crystal; space group; system; method; remark; result
hexagonal Cs3Nb2Br9; P63/mmc; T = 300 K; r²SCAN+rVV10; -; "third-order force as a percentage of the second-order force for classical thermal displacements 22; four-phonon percentage of the total scattering rate of heat-carrying phonons 14; percentage of κ_lat carried by phonon coherences 20"
trigonal KNiScCl6; P312; -; r²SCAN+U+rVV10; -; "basal-plane hole effective mass 4.8 m0; m_h* (∥ c) 46 m0"
monoclinic ZrO2; -; La-on-Zr substitution neighboring the F interstitial; HSE06; shallow levels aren't counted; lowest charge at which the defect is stable -2 e
KTl2LaBr6; P21/c; -; r²SCAN+rVV10; -; "number of electrons in occupied 3p states per K atom 6.0; VBM-referenced center of mass of the occupied K 3p partial DOS -12.13 eV; number of electrons in occupied 6s states per Tl atom 2.0; VBM-referenced center of mass of the occupied Tl 6s partial DOS -3.28 eV; number of electrons in occupied 6p states per Tl atom 0.8; number of electrons in occupied 5d states per La atom 1.6"
ZnS(110) [F-43m] with a SrTa2O6(100) [Pnma] overlayer; -; -; r²SCAN+rVV10 with HSE06 band edges; -; "valence-band edge of SrTa2O6 above that of ZnS -3.00 eV; conduction-band edge of SrTa2O6 above that of ZnS -1.60 eV"
monoclinic RhV3O9; C2/c; conduction-band electrons; r²SCAN + spin-orbit coupling; The undoped crystal's own electrons and holes change the coefficient by 10 μV/K or more up to 10¹⁹ per cm³ at 900 K, and the second set's often at heavier doping and lower temperature too. Those values hang on the gap, and on giving electrons and holes the same relaxation time. r2SCAN usually makes a gap too narrow. HSE06 gives these bands a gap of 2.19 eV; peak τ-scaled power factor σS²/τ at room temperature under the constraint abs(S) ≥ 100 μV K⁻¹ 7.4 ×10¹⁰ W/(m K² s)
hexagonal KGeAs; P63mc; -; HSE06; -; "calculated smallest direct band-gap energy E_g,dir 0.94 eV; calculated E_g^SOC 0.88 eV"
rhombohedral Sn5Te6(10-11); R-3m; terminated by half a plane of Sn over Te, Te, Sn, Te and Sn; r²SCAN+rVV10; -; out-of-plane displacement of outer tin atoms (positive away from the slab centre) -0.07 Å